| crystal | space group | theory | remark | result |
|---|---|---|---|---|
| CsMn2SnCl8 | P-3 | r2SCAN+U+rVV10 shifted to the HSE06 gap | - | computed blueshift of the absorption onset from the bandgap 1.25 eV; direct absorption edge (α = 10 μm⁻¹) 2.57 eV; direct optical absorption coefficient α at λ = 589 nm 0.43 per μm; photovoltaic efficiency limit of a 0.5 μm film from direct optical transitions 6.2 % |
| BaSrPtO3 | C2/m | r2SCAN shifted to the HSE06 gap | - | computed blueshift of the absorption onset from the bandgap 0.55 eV; direct absorption edge (α = 10 μm⁻¹) 3.53 eV; direct optical absorption coefficient α at λ = 589 nm 0.00 per μm; photovoltaic efficiency limit of a 0.5 μm film from direct optical transitions 10.6 % |
| Rb2SmYTe4 | P2/m | r2SCAN+rVV10 shifted to the HSE06 gap | 4f levels left out | computed blueshift of the absorption onset from the bandgap 0.82 eV; direct absorption edge (α = 10 μm⁻¹) 2.87 eV; direct optical absorption coefficient α at λ = 589 nm 0.052 per μm; photovoltaic efficiency limit of a 0.5 μm film from direct optical transitions 7.1 % |
| SrAl2Te4 | P4/nbm | r2SCAN+rVV10 shifted to the HSE06 gap | - | computed blueshift of the absorption onset from the bandgap 0.89 eV; direct absorption edge (α = 10 μm⁻¹) 3.40 eV; direct optical absorption coefficient α at λ = 589 nm 0.00 per μm; photovoltaic efficiency limit of a 0.5 μm film from direct optical transitions 4.1 % |
| LaMgGeF | P4/nmm | r2SCAN shifted to the HSE06 gap | - | computed blueshift of the absorption onset from the bandgap 0.17 eV; direct absorption edge (α = 10 μm⁻¹) 1.50 eV; direct optical absorption coefficient α at λ = 589 nm 38 per μm; photovoltaic efficiency limit of a 0.5 μm film from direct optical transitions 9.5 % |
| FeBrCl2 | Imma | r2SCAN+U+rVV10 shifted to the HSE06 gap | - | computed blueshift of the absorption onset from the bandgap 0.00 eV; direct absorption edge (α = 10 μm⁻¹) 1.96 eV; direct optical absorption coefficient α at λ = 589 nm 11 per μm; photovoltaic efficiency limit of a 0.5 μm film from direct optical transitions 27.7 % |
| In2AsP | I-42d | r2SCAN+rVV10 shifted to the HSE06 gap | - | computed blueshift of the absorption onset from the bandgap 0.06 eV; direct absorption edge (α = 10 μm⁻¹) 2.35 eV; direct optical absorption coefficient α at λ = 589 nm 7.4 per μm; photovoltaic efficiency limit of a 0.5 μm film from direct optical transitions 27.7 % |
| AgScSe2 | R3m | r2SCAN shifted to the HSE06 gap | - | computed blueshift of the absorption onset from the bandgap 0.84 eV; direct absorption edge (α = 10 μm⁻¹) 2.76 eV; direct optical absorption coefficient α at λ = 589 nm 0.00 per μm; photovoltaic efficiency limit of a 0.5 μm film from direct optical transitions 7.1 % |
| MnTaMoO6 | P42nm | r2SCAN+U shifted to the HSE06 gap | - | computed blueshift of the absorption onset from the bandgap 0.12 eV; direct absorption edge (α = 10 μm⁻¹) 2.13 eV; direct optical absorption coefficient α at λ = 589 nm 6.9 per μm; photovoltaic efficiency limit of a 0.5 μm film from direct optical transitions 22.6 % |
| Ga4Se3S | P6_3mc | r2SCAN+rVV10 shifted to the HSE06 gap | - | computed blueshift of the absorption onset from the bandgap 0.23 eV; direct absorption edge (α = 10 μm⁻¹) 3.67 eV; direct optical absorption coefficient α at λ = 589 nm 0.76 per μm; photovoltaic efficiency limit of a 0.5 μm film from direct optical transitions 15.9 % |
| RbKAu4As2 | I-4 | r2SCAN+rVV10 shifted to the HSE06 gap | - | computed blueshift of the absorption onset from the bandgap 0.32 eV; direct absorption edge (α = 10 μm⁻¹) 1.53 eV; direct optical absorption coefficient α at λ = 589 nm 52 per μm; photovoltaic efficiency limit of a 0.5 μm film from direct optical transitions 23.8 % |
| Al2VO5 | Cmcm | r2SCAN+U shifted to the HSE06 gap | - | computed blueshift of the absorption onset from the bandgap 0.20 eV; direct absorption edge (α = 10 μm⁻¹) 4.61 eV; direct optical absorption coefficient α at λ = 589 nm 0.00 per μm; photovoltaic efficiency limit of a 0.5 μm film from direct optical transitions 11.4 % |
| K2NaOI | P4/mmm | r2SCAN+rVV10 shifted to the HSE06 gap | - | computed blueshift of the absorption onset from the bandgap 0.05 eV; direct absorption edge (α = 10 μm⁻¹) 4.69 eV; direct optical absorption coefficient α at λ = 589 nm 0.00 per μm; photovoltaic efficiency limit of a 0.5 μm film from direct optical transitions 9.2 % |
| Fe2CrCl8 | Cm | r2SCAN+U+rVV10 shifted to the HSE06 gap | - | computed blueshift of the absorption onset from the bandgap 0.09 eV; direct absorption edge (α = 10 μm⁻¹) 1.40 eV; direct optical absorption coefficient α at λ = 589 nm 2.1 per μm; photovoltaic efficiency limit of a 0.5 μm film from direct optical transitions 21.8 % |
| V3O5F | P-1 | r2SCAN+U shifted to the HSE06 gap | - | computed blueshift of the absorption onset from the bandgap 0.06 eV; direct optical absorption coefficient α at λ = 589 nm 23 per μm; photovoltaic efficiency limit of a 0.5 μm film from direct optical transitions 31.3 % |
| LiScSeS | R3m | r2SCAN shifted to the HSE06 gap | - | computed blueshift of the absorption onset from the bandgap 1.05 eV; direct absorption edge (α = 10 μm⁻¹) 3.27 eV; direct optical absorption coefficient α at λ = 589 nm 0.00 per μm; photovoltaic efficiency limit of a 0.5 μm film from direct optical transitions 1.9 % |
| Tl2Ag2UTe4 | C2/m | r2SCAN+rVV10 shifted to the HSE06 gap | - | computed blueshift of the absorption onset from the bandgap 0.08 eV; direct absorption edge (α = 10 μm⁻¹) 2.03 eV; direct optical absorption coefficient α at λ = 589 nm 8.5 per μm; photovoltaic efficiency limit of a 0.5 μm film from direct optical transitions 30.3 % |
| CrCoSi | Pnma | r2SCAN shifted to the HSE06 gap | - | computed blueshift of the absorption onset from the bandgap 0.35 eV; direct absorption edge (α = 10 μm⁻¹) 1.38 eV; direct optical absorption coefficient α at λ = 589 nm 71 per μm; photovoltaic efficiency limit of a 0.5 μm film from direct optical transitions 13.7 % |
| Cs4AgBr3 | Cmmm | r2SCAN+rVV10 shifted to the HSE06 gap | - | computed blueshift of the absorption onset from the bandgap 0.12 eV; direct absorption edge (α = 10 μm⁻¹) 2.74 eV; direct optical absorption coefficient α at λ = 589 nm 0.00 per μm; photovoltaic efficiency limit of a 0.5 μm film from direct optical transitions 7.9 % |
| Tb2ZrSe5 | Pnma | r2SCAN shifted to the HSE06 gap | 4f levels left out | computed blueshift of the absorption onset from the bandgap 0.43 eV; direct absorption edge (α = 10 μm⁻¹) 2.48 eV; direct optical absorption coefficient α at λ = 589 nm 1.5 per μm; photovoltaic efficiency limit of a 0.5 μm film from direct optical transitions 19.1 % |
| FeAuO4 | I4_1md | r2SCAN+U shifted to the HSE06 gap | - | computed blueshift of the absorption onset from the bandgap 0.47 eV; direct absorption edge (α = 10 μm⁻¹) 2.36 eV; direct optical absorption coefficient α at λ = 589 nm 2.3 per μm; photovoltaic efficiency limit of a 0.5 μm film from direct optical transitions 16.7 % |
| GaIrS3 | P2_1/m | r2SCAN+rVV10 shifted to the HSE06 gap | - | computed blueshift of the absorption onset from the bandgap 0.35 eV; direct absorption edge (α = 10 μm⁻¹) 2.85 eV; direct optical absorption coefficient α at λ = 589 nm 0.00 per μm; photovoltaic efficiency limit of a 0.5 μm film from direct optical transitions 13.6 % |
| Sr3MnSnO7 | I4mm | r2SCAN+U shifted to the HSE06 gap | - | computed blueshift of the absorption onset from the bandgap 0.35 eV; direct absorption edge (α = 10 μm⁻¹) 2.80 eV; direct optical absorption coefficient α at λ = 589 nm 0.054 per μm; photovoltaic efficiency limit of a 0.5 μm film from direct optical transitions 16.1 % |
| NiAu2InO6 | C2/c | r2SCAN+U shifted to the HSE06 gap | - | computed blueshift of the absorption onset from the bandgap 0.02 eV; direct absorption edge (α = 10 μm⁻¹) 3.15 eV; direct optical absorption coefficient α at λ = 589 nm 0.00 per μm; photovoltaic efficiency limit of a 0.5 μm film from direct optical transitions 17.2 % |
| KLiZrTe3 | P2_1/m | r2SCAN+rVV10 shifted to the HSE06 gap | - | computed blueshift of the absorption onset from the bandgap 0.18 eV; direct absorption edge (α = 10 μm⁻¹) 1.34 eV; direct optical absorption coefficient α at λ = 589 nm 15 per μm; photovoltaic efficiency limit of a 0.5 μm film from direct optical transitions 26.5 % |
| LiPSeS2 | C2/m | r2SCAN shifted to the HSE06 gap | - | computed blueshift of the absorption onset from the bandgap 0.33 eV; direct absorption edge (α = 10 μm⁻¹) 2.98 eV; direct optical absorption coefficient α at λ = 589 nm 0.00 per μm; photovoltaic efficiency limit of a 0.5 μm film from direct optical transitions 7.9 % |
| Ba5Ga4Te4S7 | Imm2 | r2SCAN+rVV10 shifted to the HSE06 gap | - | computed blueshift of the absorption onset from the bandgap 0.36 eV; direct absorption edge (α = 10 μm⁻¹) 3.26 eV; direct optical absorption coefficient α at λ = 589 nm 0.21 per μm; photovoltaic efficiency limit of a 0.5 μm film from direct optical transitions 15.4 % |
| LiLa2ScS5 | Cmc2_1 | r2SCAN shifted to the HSE06 gap | - | computed blueshift of the absorption onset from the bandgap 0.50 eV; direct absorption edge (α = 10 μm⁻¹) 3.32 eV; direct optical absorption coefficient α at λ = 589 nm 0.96 per μm; photovoltaic efficiency limit of a 0.5 μm film from direct optical transitions 15.7 % |
| GdBiCu2O2S2 | P4mm | r2SCAN shifted to the HSE06 gap | - | computed blueshift of the absorption onset from the bandgap 0.04 eV; direct absorption edge (α = 10 μm⁻¹) 2.84 eV; direct optical absorption coefficient α at λ = 589 nm 2.7 per μm; photovoltaic efficiency limit of a 0.5 μm film from direct optical transitions 25.7 % |
| CeIBr3 | C2/m | r2SCAN+rVV10 shifted to the HSE06 gap | - | computed blueshift of the absorption onset from the bandgap 0.01 eV; direct absorption edge (α = 10 μm⁻¹) 1.74 eV; direct optical absorption coefficient α at λ = 589 nm 30 per μm; photovoltaic efficiency limit of a 0.5 μm film from direct optical transitions 29.3 % |
| Bi2O2S | P-3m1 | r2SCAN shifted to the HSE06 gap | - | computed blueshift of the absorption onset from the bandgap 0.46 eV; direct absorption edge (α = 10 μm⁻¹) 3.09 eV; direct optical absorption coefficient α at λ = 589 nm 0.00 per μm; photovoltaic efficiency limit of a 0.5 μm film from direct optical transitions 5.3 % |
| ZrTiMoO6 | Pc | r2SCAN+U shifted to the HSE06 gap | - | computed blueshift of the absorption onset from the bandgap 0.41 eV; direct absorption edge (α = 10 μm⁻¹) 2.81 eV; direct optical absorption coefficient α at λ = 589 nm 5.7 per μm; photovoltaic efficiency limit of a 0.5 μm film from direct optical transitions 21.1 % |